DFT results

When Rb$_{2}$CaHg$_{2}$Se$_{4}$ in C2/m, monoclinic is calculated with r²SCAN+rVV10, the ΔE$_{hull}$ is 16 meV/atom, the cohesive energy is 2.94 eV atom⁻¹, the crystallographic density D$_{x}$ is 5.76 g/cm³ and the formation energy per atom including spin-orbit coupling is -1.146 eV atom⁻¹.
When Co$_{4}$Pd$_{4}$Zn in I4/mmm, tetragonal is calculated with r²SCAN, the bulk modulus is 179 GPa.
We ran r²SCAN+rVV10 shifted to the HSE06 gap on CaY2Te4 in P2/m and found that its refractive index at 30° from [001] at a wavelength of 589 nm is 2.97, its n$_{b}$(589 nm) is 3.19 and its refractive index for 589 nm light polarised at an angle of 12° to the a-axis is 3.32.
When La$_{6}$CoIr$_{2}$Pd in R3, rhombohedral is calculated with r²SCAN, the optical reflectivity R at 450 nm is 47 %, the optical reflectivity R at 550 nm is 49 %, the optical reflectivity R at 633 nm is 50 % and the optical reflectivity R at 650 nm is 51 %.
When a titanium vacancy in anatase titanium dioxide in I4$_{1}$/amd, tetragonal (in the growth that favours it most) is calculated with r²SCAN with HSE06 band edges (remark: further charges may be stable), the formation energy in the +4 charge state with the Fermi level at the valence band maximum is 2.44 eV, the formation energy in the +3 charge state with the Fermi level at the valence band maximum is 2.85 eV, the formation energy in the +2 charge state with the Fermi level at the valence band maximum is 3.89 eV, the formation energy in the +1 charge state with the Fermi level at the valence band maximum is 5.07 eV, the formation energy in the 0 charge state with the Fermi level at the valence band maximum is 5.91 eV and the formation energy in the -1 charge state with the Fermi level at the valence band maximum is 7.82 eV.
We ran r²SCAN+rVV10 on PaOI in C2/m and found that its magnitude of m$_{s}$(Pa) with SOC is 0.62 Bohr magnetons and its total spin magnetic moment with spin-orbit coupling is 0.94 μB per formula unit.
When a dysprosium self-interstitial in rhombohedral dysprosium oxyfluoride is calculated with r²SCAN with HSE06 band edges, the emission linewidth at 300 K for hole capture by the +2 charge state is 0.58 eV.
When conduction-band electrons in antiperovskite Sc$_{3}$InC is calculated with r²SCAN + SOC (remark: The undoped crystal's own electrons and holes change the coefficient by 10 μV/K or more up to 10²⁰ per cm³ at 300 K, up to 10²⁰ at 600 K and up to 10²¹ at 900 K, and the second set's often at heavier doping and lower temperature too. Those values hang on the overlap, and on giving electrons and holes the same relaxation time. r2SCAN can close a real gap. HSE06 gives these bands no gap), the S (300 K, doping 1e+18 cm⁻³) is -38 μV/K, the S (300 K, doping 1e+19 cm⁻³) is -39 μV/K, the S (300 K, doping 1e+20 cm⁻³) is -48 μV/K and the S (300 K, doping 1e+21 cm⁻³) is -41 μV/K.
When W$_{2}$TaB$_{2}$ in P4/mbm, tetragonal is calculated with r²SCAN, the intrinsic resistivity at 300 K is 30 μΩ cm.
We ran MACE-MPA-0 (machine-learned potential) on CsKRb2Ag4Te4 in I4mm and found that its lowest optical phonon frequency at Γ (imaginary shown as negative) is 32.80 cm⁻¹.
When interstitial Li in 10H-SiC in P3m1 (in the growth that favours it most) is calculated with r²SCAN with HSE06 band edges, the energy of defect formation with the Fermi level at the gap centre is 1.32 eV.
We ran PBEsol on a (11-20) film of LaIrZn (about 11 Å thick) and found that its electron work function is 3.5 eV.
When monoclinic HfZrO$_{4}$(001) [ferroelectric hafnia (100)] covered by hexagonal Ta$_{2}$AlC(0001) is calculated with r²SCAN+rVV10, the minimum distance across the interface d$_{min}$ is 2.11 Å.
We ran r²SCAN on ScRh2Sb in I4/mmm and found that its DOS at E$_{F}$ is 0.37 per eV per atom.
We ran r²SCAN on Ti$_{3}$PdAl$_{2}$ in Cmmm, orthorhombic and found that its Ti 3d PDOS at E$_{F}$ (states/eV/Ti atom) is 0.69, its Pd 4d PDOS at E$_{F}$ (states/eV/Pd atom) is 0.22 and its Al 3p PDOS at E$_{F}$ (states/eV/Al atom) is 0.20.
When TlFeSe2 in C2/m is calculated with r²SCAN+rVV10 and HSE06, the electronic dielectric constant is 8.47, the lattice contribution to the permittivity ε$_{latt}$ is 12.7, the refractive index is 2.91, the birefringence δ is 0.335, the R (below E$_{g}$) is 0.239 and the α$_{el}$ is 17.7 Å³ per formula unit.
We ran r²SCAN+rVV10 on Cmcm CsCuO(100) on P-1 HfZrO4(001) [baddeleyite (001)] and found that its work of separation (WoS) is 1.17 J m⁻², its minimum distance across the interface d$_{min}$ is 2.11 Å and its potential step due to the interface dipole is -2.42 eV.
When Ba$_{4}$Pd$_{3}$Si in Pmm2, orthorhombic is calculated with r²SCAN, the d$_{NN}$(Pd–Si) is 2.49 Å, the closest Pd–Pd contact distance is 2.79 Å, the d$_{NN}$(Ba–Pd) is 3.13 Å and the d$_{NN}$(Ba–Si) is 3.20 Å.
When a (001)-oriented slab of Ni$_{8}$Ga$_{2}$Sb (about 11 Å thick (on the ordered crystal's own axes), with Ru for the outermost Ni) is calculated with HSE06, the DOS within ~0.2 eV of E$_{F}$ is 0.271 states/eV per atom, the spin polarization near E$_{F}$ is 18.73 % and the maximum spin magnetic moment on a single atom is 1.521 Bohr magnetons.
We ran PBEsol on Ti$_{3}$W$_{3}$Al$_{2}$C$_{4}$ in P3m1, trigonal (-1.6% uniaxial strain along [0001]) and found that its DOS within ~0.4 eV of E$_{F}$ is 0.372 states/eV per atom, its E$_{strain}$ is 3.079 meV/atom and its uniaxial stress (+ tensile, − compressive) is -5.041 GPa.
We ran r²SCAN on Ca$_{5}$Sn$_{3}$H in I4/mcm, tetragonal and found that its volume magnetization μ$_{0M}$ is 0.028 T and its spin polarisation P(E$_{F}$) is -17 %.
We ran r²SCAN+rVV10 on tetragonal SrMoO$_{4}$(001) covered by orthorhombic NaAlF$_{4}$(010) and found that its work of separation (WoS) is 0.353 J m⁻², its minimum distance across the interface d$_{min}$ is 2.41 Å and its potential step due to the interface dipole is -0.383 eV.
When MnPd3Al in Cmcm is calculated with r²SCAN, the calculated band gap is 0.0 eV.
When an oxygen self-interstitial neighboring silicon substituting for hafnium in ordered Hf$_{0.5}$Zr$_{0.5}$O$_{2}$ in Pc, monoclinic (an ordered alloy) is calculated with HSE06, the binding energy E$_{b}$ (> 0 is attractive) for Fermi energy at mid-gap is 0.96 eV and the binding energy E$_{b}$ (> 0 is attractive) for neutral pair from neutral constituents is 0.91 eV.